When Nb3VO8 [P2/m] is calculated with r2SCAN+rVV10 (remark: another spin order may be lower), the net magnetic moment is 3.02 μB per formula unit.

We ran r2SCAN on BaSr2Y6O12 [P-6] and found that its total spin moment is 0.00 μB per formula unit.

We ran PBEsol on Na2CrFeF6 [C2/m] (remark: another spin order may be lower) and found that its magnetic moment is 7.55 μB per formula unit.

We ran r2SCAN+U on MoO3 [P2/c] and found that its magnetic moment is 0.00 μB per formula unit.

When santarosaite (CuB2O4) is calculated with r2SCAN (remark: the magnetic order is undecided), the total magnetic moment is 0.67 μB per formula unit.

When LiPr2Ni2 [P4/mbm] is calculated with r2SCAN (remark: 4f moments left out), the net moment per formula unit is 0.00 μB.

When Cr5B2 [P4/mbm] is calculated with r2SCAN, the total magnetic moment per formula unit is 1.78 μB.

When In2Sb2C4N2H16S7 [C2/c] is calculated with r2SCAN+rVV10, the net magnetic moment is 0.00 μB/formula unit.

We ran r2SCAN on Na2MoOCl5 [I4mm] (remark: another spin order may be lower) and found that its net magnetic moment is 1.00 μB per formula unit.

When Ce5Hf2O12 [C2/m] is calculated with r2SCAN (remark: the magnetic order is undecided), the total magnetic moment is 0.00 μB/formula unit.

When MnPd [Pm-3m] is calculated with r2SCAN+rVV10 (remark: in its own antiferromagnetic order), the net moment is 0.00 μB/formula unit.

We ran r2SCAN+rVV10 on HgNi2Te3 [P-3m1] and found that its net magnetic moment is 0.00 μB per formula unit.